Compound & Symmetry & Case & Theory & Calculated electronic band gap [eV] \\
\hline
tetragonal ordered Hf$_{0.5}$Zr$_{1.5}$Au (110) & P4mm & 9.2 Å thin film & MGGAC & 0.00 \\
monoclinic Ti$_{3}$Ni$_{5}$P$_{4}$ & Pm & - & hybrid DFT (HSE06) & 0.00 \\